Simulation summary

Crystal & Symmetry & Case & Method & Remark & Result \\
\hline
AgSn4(PO4)6 & P-1 & evaluated at temperature T = 300 K & DFT-r2SCAN & - & frequency below which phonons contribute 50% of κL 51 cm^-1 \\
Zr/Ga2AsP(110) contact & - & - & r2SCAN with HSE06 band edges & this method failed a lab check: a barrier's change between two contacts on one III–V crystal; this method failed a lab check: a barrier's change between two nitrides or other such compounds on Si or Ge & φBn 0.988 eV; φBp 0.820 eV \\
Ag3PtF7 & Cm & - & DFT-r2SCAN & - & electron effective mass 0.65 m_0 \\
C16H16O5 & P21 & - & r2SCAN+rVV10 shifted to the HSE06 gap & - & refractive index n at 30° from [100] (λ = 589 nm) 1.72; refractive index along the b axis at 589 nm 1.72; n(589 nm) at 30° from c 1.97 \\
Sr2(CN2)Cl2 & C2/m & Sr vacancy, in the growth that favours it most & r2SCAN with HSE06 band edges & - & defect formation energy of the +2 charge state for EF at the valence band edge 5.70 eV; defect formation energy of the 0 charge state for EF at the valence band edge 5.98 eV; defect formation energy of the -1 charge state for EF at the valence band edge 7.04 eV; defect formation energy of the -2 charge state for EF at the valence band edge 9.18 eV \\
ZrMo2VS8 & Imm2 & W(Mo), 1/4 substitution & PET-OMat-S (machine-learned potential) & doubtful: it includes the strain energy of another functional's geometry & substitution energy 0.19 eV \\
Zr2MoSi6 & C222 & V(Zr)^{×}, periodic cell with 36 atoms & DFT-PBEsol & - & mean density of states in a window of roughly ±0.4 eV centred on EF 0.349 states/eV per atom \\
PtSnTe & Pca21 & - & HSE06+SOC & - & σaa/τ at zero doping and T = 300 K 0.084 ×10¹⁸ per Ω m s; σaa/τ at zero doping and T = 600 K 1.3 ×10¹⁸ per Ω m s; σaa/τ at zero doping and T = 900 K 4.2 ×10¹⁸ per Ω m s; σb/τ (undoped, 300 K) 0.078 ×10¹⁸ per Ω m s; σb/τ (undoped, 600 K) 1.2 ×10¹⁸ per Ω m s; σb/τ (undoped, 900 K) 3.9 ×10¹⁸ per Ω m s \\